DFT results

| formula | space group | method | result |
|---|---|---|---|
| Y3RuIn3Si2 | P-62m | DFT-r2SCAN | cell volume 195.3 Å³; number of atoms in the cell 9; volume per atom 21.70 Å³ |
| Zn3CdS4 | P-43m | PET-OMat-S (machine-learned potential) | cell volume 172.7 Å³; number of formula units Z 1; volume per atom 21.59 Å³ |
| zinc-blende SiGe | F-43m | r2SCANh | unit cell volume (8 atoms) 169.3 Å³ |
| Sc$_{2}$Ti$_{2}$O$_{7}$ | Fd$\bar{3}$m, no. 227 | MACE-MPA-0 (machine-learned potential) | cell volume V (88 atoms) 959.3 Å³ |
| Al$_{2}$NP | P3m1, no. 156 | DFT-PBE | unit-cell volume (4 atoms) 61.08 Å³ |
| ScRhFeCd | F-43m | HISS | volume of the unit cell (Z = 4) 267.2 Å³; volume per atom 16.70 Å³ |
| VMnIn$_{2}$ | P$\bar{1}$, no. 2 | DFT-r2SCAN | cell volume 952.3 Å³; number of formula units Z 12; volume per atom 19.84 Å³ |
| V$_{6}$SnGe | Pm$\bar{3}$, no. 200 | DFT-PBEsol | unit cell volume (8 atoms) 110.9 Å³ |